Calculated properties

Q: What does DFT (r2SCAN) give for the (213) surface plane of LiRu2O6 in P4_2/mnm?
A: The surface formation energy is 0.77 J/m^2.

Q: What does DFT-PBEsol give for Fe5SiB2 in I4/mcm?
A: The minority-spin electron-phonon coupling constant λ is 0.83 and the spin-resolved λtr for the minority channel is 0.86.

Task: estimate the r2SCAN+rVV10 result for the (103) surface plane of SrZnBi2 in I4/mmm (terminated by Bi over Sr).
Answer: electron work function 3.62 eV

Q: What does r2SCAN with HSE06 band edges give for phosphorus at the silicon position in lanthanum disilicate (La2Si2O7) in C2/m (under the most favorable growth conditions for the defect)?
A: The energy of defect formation with the Fermi level at the gap centre is 0.25 eV.

Task: estimate the Boltzmann equation in r2SCAN+U, with Al's mass set to 58.9 result for Ag4NiMnAl2O8 in P2/m (temperature: 300, mass of: Al, mass: 58.9) (remark: without scattering by spins).
Answer: κ_lat,b(300 K) from r²SCAN+U BTE calculations with the mass of one atomic species changed 26.13 W/mK and c-axis lattice thermal conductivity at 300 K from the Boltzmann transport equation in r2SCAN+U with the atomic mass of one element modified 27.94 W/mK

Task: estimate the DFT (r2SCAN) result for the (110) surface plane of CaMgAgGa in F-43m (thickness t = 9.8 Å).
Answer: electron work function 3.12 eV

Q: What does r2SCAN+rVV10 give for KAg2Sb2 in C2/m?
A: The principal EFG component Vzz at the K site is -0.15 ×10²¹ V/m², the EFG asymmetry parameter η at the K site is 0.70, the magnitude of e²qQ/h at the K site is 0.220 MHz, the highest pure quadrupole resonance frequency of potassium is 0.119 MHz, the principal EFG component Vzz at the Ag site is 2.55 ×10²¹ V/m² and the EFG asymmetry parameter η at the Ag site is 0.38.

Task: estimate the r2SCAN+rVV10 result for InAsTe3 in P2_1/m.
Answer: sliding energy barrier 2.24 meV/Å^2 and sliding barrier ΔE_slide (larger value if there are two inequivalent gaps) 2.24 meV/Å^2

Q: What does r2SCAN+rVV10 give for CaSn(H2PO2)6 in R-3?
A: The B/G is 1.65, the longitudinal speed of sound is 3.58 km s⁻¹, the transverse wave speed cT is 2.07 km s⁻¹, the average sound velocity is 2.30 km s⁻¹, the Debye temperature (ΘD) is 300 K and the minimal lattice thermal conductivity (k_min) is 0.82 W/mK.

Task: estimate the DFT (r2SCAN) result for Rh4PtIn5 in P4/mmm.
Answer: mean Rh Bader volume 18.0 Å³, mean Pt Bader volume 20.6 Å³ and mean In Bader volume 14.9 Å³

Q: What does DFT (r2SCAN) give for CaPd3O6 in Cmmm?
A: The mean Ca Bader volume is 11.0 Å³, the mean Pd Bader volume is 12.9 Å³ and the mean O Bader volume is 11.1 Å³.

Task: estimate the DFT (r2SCAN) result for MgCuAs in F-43m.
Answer: energy of the ZrBeSi-type phase relative to this phase 37 meV per atom

Q: What does DFT-PBEsol give for RhCo2Ni8 in C2/m ((010) biaxial strain, ε = -1.6%)?
A: The magnetization M is 0.84 μ_B/atom.

Task: estimate the DFT-PBEsol result for TaVGe in P-62m.
Answer: compression modulus 200 GPa

Task: estimate the DFT (r2SCAN) result for ScNbCoRu in P4mm.
Answer: unscreened Drude plasma frequency ħω_p 3.86 eV, smallest principal Drude plasma energy ħω_p 3.24 eV, lowest plasmon frequency 13.32 eV, solar absorptance αs (opaque) 46 %, luminous transmittance of a 10 nm thick film 16 % and hyperbolic bandwidth 0.00 eV

Q: What does DFT (r2SCAN) give for magnesium scandium sulfide thiospinel?
A: The EFG asymmetry parameter η at the S site is 0.00, the magnitude of e²qQ/h at the S site is 2.82 MHz and the highest pure quadrupole resonance frequency of sulfur is 1.41 MHz.

Q: What does r2SCAN+rVV10 give for C8H12Ag2N4O6S in C2/c?
A: The compression modulus is 30 GPa.

Q: What does DFT (r2SCAN) give for SrGaB2O6 in R-3 ((0001)-plane biaxial strain: +1%, cell clamped out of plane)?
A: The average DOS within approximately ±0.2 eV of the Fermi level is 0.746 states/eV per atom, the ΔE vs. the undeformed cell is 2.348 meV per atom and the half-trace of the in-plane stress tensor (compression negative) is 3.048 GPa.

Task: estimate the r2SCAN+rVV10 result for a tetragonal NbAs(001)/stannite Ag2ZnSnS4(001) junction.
Answer: shortest distance across the interface 2.44 Å and interfacial dipole shift -0.111 eV

Task: estimate the r2SCAN+rVV10 result for Tl4SiS4 in Cc.
Answer: formation energy from the elements -0.63 eV per atom

Task: estimate the DFT (r2SCAN) result for BaTcF6 in R-3.
Answer: valence band edge splitting ΔEv between spin channels 2.53 eV and opposite-spin conduction band edge above the CBM 1.42 eV

Q: What does r2SCAN+SOC give for A15 Nb3Ir?
A: The average DOS within approximately ±0.4 eV of the Fermi level is 0.670 states/eV per atom.

Task: estimate the DFT (r2SCAN) result for La3(TeO6)(BO3) in P6_3.
Answer: mean atomic volume 14.0 Å³/atom

Task: estimate the DFT (r2SCAN) result for LiCuTe in F-43m.
Answer: modulus of rigidity (G) 34 GPa and E-modulus 86 GPa